Calculated properties

According to r2SCAN with spin–orbit coupling, RbK2As (space group Fm-3m) has a r2SCAN gap with the coupling of 1.29 eV.
At the r2SCAN with spin–orbit coupling level, orthorhombic Pa<sub>2</sub>O<sub>5</sub>H<sub>2</sub> (space group Cmmm, No. 65) shows a r2SCAN gap with the coupling of 2.47 eV.
According to r2SCAN with spin–orbit coupling, rhombohedral ZnPtO<sub>3</sub> (space group R-3, No. 148) has a r2SCAN gap with the coupling of 2.01 eV.
At the r2SCAN with spin–orbit coupling level, Na5BiTe4 (space group Immm) shows a r2SCAN gap with the coupling of 0.88 eV.
According to r2SCAN with spin–orbit coupling, triclinic C<sub>13</sub>H<sub>9</sub>Cl<sub>2</sub>N<sub>5</sub>O<sub>2</sub>S (space group P-1, No. 2) has a r2SCAN gap with the coupling of 3.70 eV.
According to r2SCAN with spin–orbit coupling, cubic HfIrCuSn (space group F-43m, No. 216) has a r2SCAN gap with the coupling of 0.28 eV.
At the r2SCAN with spin–orbit coupling level, orthorhombic In<sub>4</sub>As<sub>3</sub>P (space group Pmm2, No. 25) shows a r2SCAN gap with the coupling of 0.28 eV.
According to r2SCAN with spin–orbit coupling, rhombohedral KTlB<sub>2</sub>Cl<sub>8</sub> (space group R-3, No. 148) has a r2SCAN gap with the coupling of 5.21 eV.
At the r2SCAN with spin–orbit coupling level, CaTiF6 (space group Fm-3m) shows a r2SCAN gap with the coupling of 5.37 eV.
At the r2SCAN with spin–orbit coupling level, monoclinic Tl<sub>6</sub>Br<sub>3</sub>ClF<sub>2</sub> (space group C2/m, No. 12) shows a r2SCAN gap with the coupling of 1.85 eV.
At the r2SCAN with spin–orbit coupling level, ZnAl<sub>2</sub>O<sub>4</sub> spinel shows a r2SCAN gap with the coupling of 4.77 eV.
According to r2SCAN with spin–orbit coupling, C26H10F2N4S2 (space group P-1) has a r2SCAN gap with the coupling of 0.50 eV.
At the r2SCAN with spin–orbit coupling level, orthorhombic CsAsSe<sub>2</sub> (space group Pbca, No. 61) shows a r2SCAN gap with the coupling of 1.56 eV.
At the r2SCAN with spin–orbit coupling level, hexagonal Ba<sub>2</sub>RhTaO<sub>6</sub> (space group P6<sub>3</sub>/mmc, No. 194) shows a r2SCAN gap with the coupling of 2.22 eV.
At the r2SCAN with spin–orbit coupling level, C10H7BrClNO (space group P-1) shows a r2SCAN gap with the coupling of 2.77 eV.
At the r2SCAN with spin–orbit coupling level, orthorhombic Ba<sub>2</sub>ZnSe<sub>3</sub> (space group Pnma, No. 62) shows a r2SCAN gap with the coupling of 2.04 eV.